Compound	Symmetry	Method	Result
CdBeSe2	I-42d	r²SCAN+rVV10	unit cell volume (Z = 4) 351.2 Å³
Al2In2P3Sb	Cm	r²SCAN	unit cell volume 398.4 Å³; number of formula units Z 2; volume per atom 24.90 Å³
N2TiZr2	C2/m	r²SCAN+rVV10	unit-cell volume (20 atoms) 268.2 Å³
B2O11Ti4	P2/c	r²SCAN	cell volume V 344.8 Å³; number of atoms in the cell 34
WCu2Ni	I4/mmm	SevenNet-0 (machine-learned potential)	volume of the unit cell 100.5 Å³; number of atoms in the cell 8
CoPd2Sn3Te3	Pca21	r²SCAN	unit cell volume 1637 Å³; number of atoms in the cell 72
B4NaRh6Y	P6/mmm	r²SCAN	volume of the unit cell (Z = 1) 153.7 Å³; volume per atom 12.81 Å³
Ge3Lu5	P63/mcm	AM05	cell volume V (Z = 2) 356.5 Å³; volume per atom 22.28 Å³
FeHf2Ir	P4/mmm	MACE-MPA-0 (machine-learned potential)	cell volume (Z = 1) 66.52 Å³; volume per atom 16.63 Å³
LiRhSiTi	F-43m	AM05	unit cell volume 207.2 Å³; number of atoms in the cell 16
YAlN2	P3m1	r²SCAN	unit cell volume 113.3 Å³; number of atoms in the cell 8
BeAuScS3	P-3m1	r²SCAN	volume of the unit cell 233.5 Å³; number of formula units Z 2; volume per atom 19.46 Å³
O48Ti19V4	Cm	r²SCAN+U	cell volume 1497 Å³; number of formula units Z 2
BeO (beryllium monoxide)	P42/mnm	AM05	unit cell volume 57.42 Å³; number of formula units Z 4
CaKNb2O6	Cmmm	GAM	volume of the conventional unit cell (20 atoms) 260.3 Å³
BGe2Ru2Sr	P4/mmm	PBEsol	unit-cell volume (6 atoms) 97.10 Å³